DFT results

[r²SCAN] LaTiO2Se (space group P4/mmm): cell volume V (5 atoms) = 81.71 Å³
[GGA-PBEsol] Al3Pt4W (space group P4/mmm): unit cell volume (8 atoms) = 115.5 Å³
[GGA-PBE] scandium aluminate (space group R3c): cell volume (hexagonal axes) = 301.3 Å³, number of formula units Z = 6
[r2SCAN+rVV10] CdMnFr2BrCl5 (space group Cm): cell volume V = 601.3 Å³, number of atoms in the cell = 20, volume per atom = 30.06 Å³
[GGA-PBEsol] PbRuCa2O6 (space group P4/mmm): conventional cell volume (Z = 1) = 133.6 Å³
[MACE-MPA-0 (machine-learned potential)] Zr6B3N2 (space group C2/m): unit cell volume (Z = 2) = 325.9 Å³
[PET-OMat-S (machine-learned potential)] GaInAuCa (space group C2/m): unit-cell volume = 359.3 Å³, number of atoms in the cell = 16, volume per atom = 22.45 Å³
[PET-OMat-S+D3(BJ) (machine-learned potential)] LaHI2 (space group P6_3/mmc): unit-cell volume = 231.4 Å³, number of atoms in the cell = 8